First-principles data

Ca2GeSe4 (Cmmm) by GGA-PBEsol -> cell volume V (14 atoms) 379.8 Å³
C3S2Cl4 (P21/c) by r2SCAN+rVV10 -> cell volume V 781.9 Å³, number of atoms in the cell 36
cadmium platinum arsenide (CdPt5As) (P4/mmm) by r²SCAN -> cell volume (7 atoms) 114.5 Å³
Cs6Au3H2Br (C2/m) by r2SCAN+rVV10 -> unit-cell volume 988.3 Å³, number of atoms in the cell 24
MgS (P42/mnm) by r2SCAN+D3(BJ) -> volume of the unit cell (8 atoms) 186.1 Å³
double perovskite TaInCa2O6 by HSE -> volume of the conventional unit cell 249.6 Å³, number of formula units Z 2
MgGeSb2 (R3m) by GGA-PBEsol -> unit cell volume (hexagonal axes) 378.6 Å³, number of atoms in the cell 12, volume per atom 31.55 Å³
β-NiZrH (Cmcm) by GGA-PBE -> unit cell volume (12 atoms) 139.2 Å³, volume per atom 11.60 Å³
BiLaO3 (R3c) by PET-OMat-S (machine-learned potential) -> conventional cell volume (hexagonal axes, Z = 6) 525.6 Å³
In4SbBi3 (P-43m) by HSE -> unit cell volume 300.2 Å³, number of formula units Z 1, volume per atom 37.53 Å³
iridium nickel germanide (Ir3NiGe4) (Pm) by r²SCAN -> volume of the unit cell (Z = 1) 121.1 Å³
Ga4SbAs3 (P-43m) by GFN1-xTB (tight binding) -> cell volume 202.6 Å³, number of formula units Z 1, volume per atom 25.33 Å³